First-principles data

rhombohedral Sb
functional: r2SCAN
unit cell volume (hexagonal axes, 6 atoms): 188.9 Å³

HfZr4N5 in R-3m
functional: r2SCAN
volume of the conventional unit cell (hexagonal axes): 360.0 Å³
number of formula units Z: 3
volume per atom: 12.00 Å³

ReFe2In in #225
functional: SevenNet-0 (machine-learned potential)
volume of the unit cell: 223.0 Å³
number of atoms in the cell: 16
volume per atom: 13.94 Å³

Ca2Ag3Al5 in #115
functional: r2SCAN
unit cell volume: 207.9 Å³
number of formula units Z: 1
volume per atom: 20.79 Å³